| Formula | Symmetry | Method | Result |
|---|---|---|---|
| Sr2Mg2Ag4Al3In | Cm | PET-MAD-S 1.6 (machine-learned potential) | unit-cell volume (24 atoms) 551.7 Å³; volume per atom 22.99 Å³ |
| KPrP4O12 | C2/c | r²SCAN | unit-cell volume (72 atoms) 994.3 Å³ |
| 3C-SiC | F-43m | PBE+D3 | unit-cell volume 83.20 Å³; number of atoms in the cell 8; volume per atom 10.40 Å³ |
| TlIBr6 | P-1 | r²SCAN | unit-cell volume (8 atoms) 300.6 Å³ |
| K3Cl2Br | P-3m1 | GGA-PBE | unit-cell volume (Z = 1) 179.5 Å³; volume per atom 29.92 Å³ |
| MgAg3Sn | Cmcm | r²SCAN | unit-cell volume 382.8 Å³; number of atoms in the cell 20; volume per atom 19.14 Å³ |
| CaMgGe | Pnma | r²SCAN | unit-cell volume 276.2 Å³; number of atoms in the cell 12; volume per atom 23.02 Å³ |
| MgAgPdZn | Pmmm | LDA | unit-cell volume 59.25 Å³; number of formula units Z 1 |
| BiS3Cl3 | P-3 | r²SCAN | unit-cell volume 446.2 Å³; number of atoms in the cell 14 |
| Sr2Y2Au2SeS5 | Pm | SOGGA11 | unit-cell volume (12 atoms) 297.5 Å³ |
| LiSrBi | P4/nmm | r²SCAN | unit-cell volume 176.5 Å³; number of atoms in the cell 6 |
| CrGeO5 | P4/n | r2SCAN+rVV10 | unit-cell volume (14 atoms) 158.6 Å³ |
| ZnCdGe2As4 | I-4 | GGA-PBEsol | unit-cell volume (16 atoms) 378.5 Å³ |
| SnFCl | P4/nmm | PET-OMat-S (machine-learned potential) | unit-cell volume 121.7 Å³; number of atoms in the cell 6 |
| Ti2TaNbC4 | P2/m | r²SCAN | unit-cell volume (8 atoms) 85.41 Å³; volume per atom 10.68 Å³ |
| BaZrO3 | Imma | GGA-PBE | unit-cell volume 304.0 Å³; number of atoms in the cell 20 |
| tetragonal CeC2 | I4/mmm | GGA-PBEsol | unit-cell volume (6 atoms) 85.86 Å³ |
| Pd2NiAl3 | P4/mmm | r2SCAN+rVV10 | unit-cell volume 79.81 Å³; number of atoms in the cell 6 |
| Pb2MgSi2O7 | P-421m | LDA | unit-cell volume 327.8 Å³; number of atoms in the cell 24; volume per atom 13.66 Å³ |
| Ni5Al6 | Immm | r²SCAN | unit-cell volume (Z = 2) 275.2 Å³; volume per atom 12.51 Å³ |
| Hf2ZrNbN4 | Pmmm | MACE-MPA-0 (machine-learned potential) | unit-cell volume (8 atoms) 93.36 Å³ |
| Ge2SiN4 | R3m | PET-MAD-S 1.6 (machine-learned potential) | unit-cell volume (hexagonal axes) 390.5 Å³; number of formula units Z 6 |
| Cu3Li | Pm-3m | LDA | unit-cell volume (Z = 1) 43.00 Å³; volume per atom 10.75 Å³ |
| Sr2CoTaO6 | Fm-3m | r2SCAN+U | unit-cell volume (Z = 4) 469.6 Å³ |